orthorhombic hafnium titanium arsenide HfTi$_{2}$As [Cmcm] by DFT (r2SCAN) => unit cell volume 280.2 Å³, number of atoms in the cell 16
rhombohedral Ni$_{3}$HgSbO$_{8}$ [R$\bar{3}$m] by r2SCAN+U => unit cell volume (hexagonal axes, 39 atoms) 556.5 Å³
monoclinic indium gallium aluminum oxide In$_{2}$GaAlO$_{6}$ [Cm] by DFT (r2SCAN) => volume of the conventional unit cell 241.2 Å³, number of formula units Z 2, volume per atom 12.06 Å³
hexagonal niobium titanium nitride Nb$_{3}$TiN$_{4}$ [P$\bar{6}$m2] by DFT-PBE => volume of the unit cell (8 atoms) 85.30 Å³, volume per atom 10.66 Å³
orthorhombic In$_{4}$N$_{3}$As [Pmm2] by DFT (LDA) => volume of the unit cell 140.5 Å³, number of atoms in the cell 8
orthorhombic hafnium zirconium tantalum oxide Hf$_{2}$ZrTaO$_{8}$ [Amm2] by PET-OMat-S (machine-learned potential) => volume of the unit cell (Z = 2) 266.6 Å³
rhombohedral lanthanum bismuth telluride LaBiTe$_{3}$ [R3m] by r2SCAN+rVV10 => cell volume (hexagonal axes) 554.7 Å³, number of formula units Z 3
trigonal intermetallic LaAl$_{2}$Zn$_{2}$ [P$\bar{3}$m1] by DFT-PBE => volume of the conventional unit cell (Z = 1) 114.4 Å³, volume per atom 22.88 Å³
tetragonal indium bismuth arsenide In$_{4}$BiAs$_{3}$ [I$\bar{4}$2m] by r2SCAN+rVV10 => cell volume 485.1 Å³, number of formula units Z 2
orthorhombic intermetallic Sc$_{2}$CuAl [Amm2] by DFT (r2SCAN) => conventional cell volume 152.2 Å³, number of formula units Z 2
monoclinic sodium europium scandium oxide Na$_{2}$EuScO$_{4}$ [Cm] by DFT (r2SCAN) => volume of the conventional unit cell 206.2 Å³, number of formula units Z 2
rhombohedral intermetallic V$_{2}$WMo$_{6}$Zn [R$\bar{3}$m] by DFT-PBE => cell volume V (hexagonal axes) 456.3 Å³, number of atoms in the cell 30
tetragonal lithium gallium telluride (LiGaTe$_{2}$) [I4/mcm] by BEEF-vdW => cell volume (Z = 4) 446.2 Å³
cubic intermetallic LaIn$_{3}$ [Pm$\bar{3}$m] by DFT (r2SCAN) => volume of the conventional unit cell (4 atoms) 108.7 Å³, volume per atom 27.17 Å³
tetragonal intermetallic FeCo$_{4}$Al$_{3}$ [P4/mmm] by DFT (r2SCAN) => volume of the conventional unit cell (Z = 1) 91.13 Å³
VMnCoAl [P4mm] by DFT (r2SCAN) => cell volume V (4 atoms) 47.00 Å³
monoclinic Cd$_{2}$SSe [Cm] by DFT (r2SCAN) => conventional cell volume 217.3 Å³, number of formula units Z 2
Fe2Ga3 [P-3m1] by MACE-MPA-0 (machine-learned potential) => unit cell volume (Z = 1) 73.18 Å³
rhombohedral lithium zinc phosphide LiZn$_{4}$P$_{3}$ [R$\bar{3}$m] by DFT (r2SCAN) => volume of the conventional unit cell (hexagonal axes) 416.4 Å³, number of formula units Z 3
tetragonal intermetallic Co$_{2}$Rh$_{3}$Be$_{2}$Al$_{2}$ [I4/mmm] by DFT (r2SCAN) => unit cell volume (Z = 2) 208.3 Å³
rock-salt ScSb [Fm-3m] by DFT-PBE => cell volume (Z = 4) 204.1 Å³, volume per atom 25.51 Å³
orthorhombic titanium tantalum nitride Ti$_{3}$TaN$_{2}$ [Cmcm] by DFT (r2SCAN) => unit cell volume 301.7 Å³, number of formula units Z 4
TiMnSb [P4/nmm] by DFT (r2SCAN) => unit cell volume 116.3 Å³, number of atoms in the cell 6
triclinic Ba$_{3}$Nb$_{2}$O$_{18}$P$_{4}$ [P$\bar{1}$] by r2SCAN+rVV10 => volume of the unit cell 400.7 Å³, number of atoms in the cell 27